crystal	symmetry	theory	result
KCu(HSeO3)2Cl	P2/c	r2SCAN+U	magnitude of the Cu quadrupole coupling constant 94.9 MHz; max. NQR freq. (Cu) 50.2 MHz; H-site Vzz 2.70 ×10²¹ V/m²; H-site field-gradient asymmetry parameter 0.14; magnitude of the H quadrupole coupling constant 0.186 MHz; max. NQR freq. (H) 0.146 MHz
K6CuF12 (potassium copper fluoride)	R-3, rhombohedral	DFT (r2SCAN)	magnitude of the Cu quadrupole coupling constant 0.596 MHz; max. NQR freq. (Cu) 0.298 MHz
SrPdAlSi2 (strontium palladium aluminum silicide)	I-4m2, tetragonal	DFT (r2SCAN)	magnitude of the Pd quadrupole coupling constant 56.4 MHz; max. NQR freq. (Pd) 16.9 MHz; Al-site Vzz -1.36 ×10²¹ V/m²; Al-site field-gradient asymmetry parameter 0.00; magnitude of the Al quadrupole coupling constant 4.81 MHz; max. NQR freq. (Al) 1.44 MHz
InGaHfF6 (indium gallium hafnium fluoride)	C2, monoclinic	DFT (r2SCAN)	magnitude of the Ga quadrupole coupling constant 17.9 MHz; max. NQR freq. (Ga) 10.1 MHz; Hf-site Vzz 13.4 ×10²¹ V/m²; Hf-site field-gradient asymmetry parameter 0.03; magnitude of the Hf quadrupole coupling constant 1094 MHz; max. NQR freq. (Hf) 234 MHz
La2Pd2Ge (lanthanum palladium germanide)	Immm, orthorhombic	DFT (r2SCAN)	magnitude of the Pd quadrupole coupling constant 333 MHz; max. NQR freq. (Pd) 99.8 MHz; Ge-site Vzz -5.57 ×10²¹ V/m²; Ge-site field-gradient asymmetry parameter 0.67; magnitude of the Ge quadrupole coupling constant 26.4 MHz; max. NQR freq. (Ge) 4.24 MHz
K2CdPH	P2_1/m, monoclinic	DFT (r2SCAN)	magnitude of the H quadrupole coupling constant 0.019 MHz; max. NQR freq. (H) 0.015 MHz
Ag2Bi2Al2S3Cl8	P-62c, hexagonal	r2SCAN+rVV10	magnitude of the Al quadrupole coupling constant 3.94 MHz; max. NQR freq. (Al) 1.18 MHz; S-site Vzz -8.11 ×10²¹ V/m²; S-site field-gradient asymmetry parameter 0.04; magnitude of the S quadrupole coupling constant 13.6 MHz; max. NQR freq. (S) 6.81 MHz
CsRb2HgF5	I4/mcm	DFT (r2SCAN)	magnitude of the Rb quadrupole coupling constant 17.8 MHz; max. NQR freq. (Rb) 8.93 MHz
LaNiRhSbAs	P4/nmm, tetragonal	DFT (r2SCAN)	magnitude of the Sb quadrupole coupling constant 4.99 MHz; max. NQR freq. (Sb) 1.50 MHz; As-site Vzz -8.87 ×10²¹ V/m²; As-site field-gradient asymmetry parameter 0.00; magnitude of the As quadrupole coupling constant 66.7 MHz; max. NQR freq. (As) 33.4 MHz
BaLa2CoO5 (barium lanthanum cobalt oxide)	Immm, orthorhombic	r2SCAN+U	magnitude of the La quadrupole coupling constant 54.1 MHz; max. NQR freq. (La) 11.2 MHz; Co-site Vzz 10.6 ×10²¹ V/m²; Co-site field-gradient asymmetry parameter 0.57; magnitude of the Co quadrupole coupling constant 108 MHz; max. NQR freq. (Co) 22.3 MHz
Ti2Ru3Al intermetallic	P4/mmm, tetragonal	DFT (r2SCAN)	magnitude of the Al quadrupole coupling constant 2.63 MHz; max. NQR freq. (Al) 0.790 MHz
CuHfSnS4	Imma	DFT (r2SCAN)	magnitude of the Hf quadrupole coupling constant 658 MHz; max. NQR freq. (Hf) 139 MHz; Sn-site Vzz 2.63 ×10²¹ V/m²; Sn-site field-gradient asymmetry parameter 0.31